DFT results

Within HSE, the bismuth magnesium oxide Bi2Mg4O9 (space group No. 165) is found to have a calculated bandgap energy of 3.03 eV.

intermetallic YRh2Ga (space group No. 166) was studied in r²SCAN, where its R(450 nm) equals 57 %, its R(550 nm) equals 62 %, its R(633 nm) equals 61 % and its R(650 nm) equals 60 %.

SrPd2GaGe (space group P4/nmm) was studied in r²SCAN, where its strontium 4d density of states at the Fermi energy per eV per strontium atom equals 0.50, its palladium 4d density of states at the Fermi energy per eV per palladium atom equals 0.30, its gallium 4s density of states at the Fermi energy per eV per gallium atom equals 0.050, its gallium 4p density of states at the Fermi energy per eV per gallium atom equals 0.70, its germanium 4s density of states at the Fermi energy per eV per germanium atom equals 0.056 and its germanium 4p density of states at the Fermi energy per eV per germanium atom equals 0.61.

Within r²SCAN, YPtCuGa2 (space group P4/nmm) is found to have a Drude plasma energy ħΩ_p of 5.38 eV, a Fermi-surface rms average of v_F of 6.04 ×10⁵ m/s, a product of electrical resistivity ρ and carrier mean free path λ of 11.0 ×10⁻¹⁶ Ω m², a lowest Drude plasma frequency of 4.07 eV, an ω_p,max of 5.94 eV and a best-axis ρλ of 9.18 ×10⁻¹⁶ Ω m².